Calculated properties

[LDA] hexagonal MnCoGe [P63/mmc]: net magnetic moment = 2.54 μB/formula unit
[r²SCAN] NiP4 [I41/a]: net magnetic moment = 0.00 μB/formula unit
[r²SCAN] Sr3CaBi2 [Immm]: net magnetic moment = 0.00 μB/formula unit
[HSE] Mg5Se4S [Immm]: net magnetic moment = 0.00 μB/formula unit
[r²SCAN] Ta2Cr [Cmcm]: net magnetic moment = 0.00 μB/formula unit
[GGA-PBE] Sr5Sb3H [P63/mcm]: net magnetic moment = 0.00 μB/formula unit
[r2SCAN+rVV10] cubic perovskite CsSnBr3: net magnetic moment = 0.00 μB/formula unit
[r2SCAN+rVV10] HfSe2 [R-3m]: net magnetic moment = 0.00 μB/formula unit
[r²SCAN] Na2BeSiO4 [Cm]: net magnetic moment = 0.00 μB/formula unit
[r2SCANh] Y2O2(O2) [P21/c]: net magnetic moment = 0.00 μB/formula unit
[r²SCAN] TiTaH [P4/nmm]: net magnetic moment = 0.00 μB/formula unit
[r2SCAN+rVV10] Tl2Zr(BO3)2 [R-3m]: net magnetic moment = 0.00 μB/formula unit